{"formula": "WZr8", "sg": "I4/mmm", "case": "+1% isotropic strain within the (001) plane", "xc": "DFT (r2SCAN)", "ε_⊥ (normal to the (001) plane) [%]": -1.134}
{"formula": "Mn2LaGeSi", "sg": "I4mm", "case": "+1.5% isotropic strain within the (001) plane", "xc": "DFT (PBEsol)", "ε_⊥ (normal to the (001) plane) [%]": -1.598}
{"formula": "RhTa4", "sg": "I4/m", "case": "-3% isotropic strain within the (001) plane", "xc": "DFT (r2SCAN)", "ε_⊥ (normal to the (001) plane) [%]": 3.551}
{"formula": "Al10RhCuNi8", "sg": "I4/mmm", "case": "+3% isotropic strain within the (001) plane", "xc": "DFT (r2SCAN)", "ε_⊥ (normal to the (001) plane) [%]": -3.583}